First-principles data

Formula & Symmetry & Method & Unit-cell volume [Å³] & Number of formula units Z \\
\hline
C$_8$H$_{14}$AgNO$_5$S & P-1 & r2SCAN+rVV10 & 537.6 & 2 \\